Ni4Ga3Ge (R3) by r2SCAN meta-GGA => conventional cell volume (hexagonal axes, 24 atoms) 294.7 Å³, volume per atom 12.28 Å³
Li2AlGaI8 (I-42m) by PBE+D3(BJ) => volume of the conventional unit cell 811.7 Å³, number of formula units Z 2
Ta8BP3 (P422) by r2SCAN meta-GGA => volume of the unit cell (12 atoms) 180.0 Å³, volume per atom 15.00 Å³
Sr2ZrIrO6 (P21/c) by r2SCAN meta-GGA => cell volume V 261.0 Å³, number of atoms in the cell 20
YNiAu4 (F-43m) by r2SCAN-L => unit cell volume (Z = 4) 461.9 Å³, volume per atom 19.25 Å³
CuFeCl3Br (P1) by HSE06 hybrid DFT => volume of the unit cell (6 atoms) 178.5 Å³
Sc2AlN3 (C2/m) by r2SCAN meta-GGA => cell volume (Z = 4) 251.3 Å³
YInGeSiO7 (P1) by PET-OMat-S+D3(BJ) (machine-learned potential) => cell volume 144.1 Å³, number of formula units Z 1
SnMoO4F2 (P-1) by r2SCAN+rVV10 => cell volume V (Z = 2) 221.8 Å³
MnRhPtGa (F-43m) by r2SCAN-L => unit cell volume (16 atoms) 230.3 Å³
W4S7Se (Pm) by PET-OMAD-S+D3(BJ) (machine-learned potential) => conventional cell volume (12 atoms) 202.0 Å³
C2H2Cl4 (P2_1/c) by r2SCAN+rVV10 => conventional cell volume 270.9 Å³, number of formula units Z 2, volume per atom 16.93 Å³
TiNbN2 (P2/m) by r2SCAN meta-GGA => cell volume V 121.6 Å³, number of formula units Z 3
LaAg2GaGe (P4/nmm) by r2SCAN meta-GGA => unit-cell volume 210.5 Å³, number of formula units Z 2, volume per atom 21.05 Å³
Al2B2N3Sb (P3m1) by PET-OMat-S (machine-learned potential) => unit cell volume (8 atoms) 91.18 Å³
Rb2MgZnF6 (P4/mmm) by r2SCAN meta-GGA => unit-cell volume 136.2 Å³, number of formula units Z 1
Ti2HfCN2 (Imm2) by PET-MAD-S 1.6 (machine-learned potential) => cell volume V (12 atoms) 126.6 Å³, volume per atom 10.55 Å³
ThB2O5 (P2_1/c) by PBE0 => volume of the unit cell (32 atoms) 321.6 Å³
Ni4Cu3 (I4/mmm) by r2SCAN meta-GGA => volume of the conventional unit cell (14 atoms) 152.6 Å³
Sn2Se3 (tin sesquiselenide) (R-3c) by r2SCAN meta-GGA => unit cell volume (hexagonal axes) 834.8 Å³, number of atoms in the cell 30
Cu3Ag (Pmmn) by GGA-PBEsol => volume of the conventional unit cell 101.9 Å³, number of formula units Z 2, volume per atom 12.74 Å³
YMoN2 (Pnma) by r2SCAN meta-GGA => unit cell volume (16 atoms) 191.8 Å³
V2O5 (divanadium pentoxide) (C2/m) by r2SCAN+D4 => volume of the unit cell (Z = 12) 1133 Å³, volume per atom 13.49 Å³
ZrTaN (P4/nmm) by mBEEF => volume of the conventional unit cell 84.98 Å³, number of atoms in the cell 6, volume per atom 14.16 Å³
Si3Ge5 (P-43m) by GGA-PBE => cell volume V 180.2 Å³, number of formula units Z 1, volume per atom 22.53 Å³
Cd2Sn2SSe3 (Pmm2) by GGA-PBEsol => unit cell volume (8 atoms) 190.2 Å³, volume per atom 23.77 Å³
ZnNiSi2O6 (C2/c) by PET-OMat-S (machine-learned potential) => unit cell volume 450.0 Å³, number of formula units Z 4, volume per atom 11.25 Å³
AgHf2IrTe4 (Fd-3m) by r2SCAN meta-GGA => conventional cell volume 1911 Å³, number of formula units Z 8
MgCu5S5Se (P3m1) by GGA-PBEsol => unit cell volume (Z = 1) 217.6 Å³
Tl2In3Cl2Br3 (Cm) by BEEF-vdW => volume of the conventional unit cell (20 atoms) 769.9 Å³
La2ScN3 (Pnma) by r2SCAN meta-GGA => unit cell volume (24 atoms) 384.2 Å³
KDP-type monoammonium arsenate by optB86b-vdW => unit cell volume 449.3 Å³, number of atoms in the cell 48